HfSiC₂ (R3m, rhombohedral) by PET-OMat-S (machine-learned potential) -> volume of the unit cell (hexagonal axes, 12 atoms) 160.1 Å³, volume per atom 13.34 Å³
Zn7S5SeTe (R3m) by HSE -> volume of the unit cell (hexagonal axes, 42 atoms) 908.1 Å³
Pd₆NiV (P4/mmm, tetragonal) by SevenNet-l3i5 (machine-learned potential) -> volume of the unit cell (Z = 1) 117.0 Å³, volume per atom 14.62 Å³
CoZnSi₂O₆ (C2/c, monoclinic) by r²SCAN+U -> volume of the unit cell (Z = 4) 441.2 Å³, volume per atom 11.03 Å³
CuLuO₃ (Pnma, orthorhombic) by r²SCAN+U -> volume of the unit cell 209.2 Å³, number of formula units Z 4, volume per atom 10.46 Å³
TiCoScSi₂ (C2/m, monoclinic) by GGA-PBEsol -> volume of the unit cell (Z = 4) 290.6 Å³
Cu3Au-type SnNi₃ by PET-OMat-S (machine-learned potential) -> volume of the unit cell (4 atoms) 51.61 Å³
SnTaSe₄ (P2/m, monoclinic) by PBE+D3(BJ) -> volume of the unit cell (Z = 1) 145.3 Å³, volume per atom 24.21 Å³
β-tridymite SiO₂ (P6₃/mmc, hexagonal) by SevenNet-0 (machine-learned potential) -> volume of the unit cell (Z = 4) 207.4 Å³, volume per atom 17.29 Å³
TiZrMoN₃ (P3m1, trigonal) by GGA-PBEsol -> volume of the unit cell (Z = 1) 61.73 Å³
BiBaO₂I (Cmcm, orthorhombic) by r²SCAN -> volume of the unit cell 511.4 Å³, number of atoms in the cell 20
Hf₂RbSe₄ (C2/m, monoclinic) by r²SCAN+rVV10 -> volume of the unit cell 410.3 Å³, number of atoms in the cell 14